{"formula": "O5 Ta2 Zn5", "sg": "P-1", "xc": "the learned potential PET-MAD, at its own relaxed structure and not DFT's", "V0 (MLIP-relaxed structure) [Å3/atom]": 14.85, "MLIP formation energy (MLIP-relaxed structures) [eV per atom]": -1.587, "energy relative to competing phases from a machine-learning potential at its own optimized geometries [meV atom⁻¹]": 216}